Calculations on TeSe (space group P1, triclinic) with r2SCAN+rVV10 yield a r2SCAN-BTE phonon thermal conductivity at 300 K, maximised over all directions of 2.54 W/(m·K).